First-principles data

According to AM05+U, trigonal Hg6S3Se2Te (No. 157) (using the Cd6S3Se2Te cell parameters) has a calculated band gap of 0.00 eV.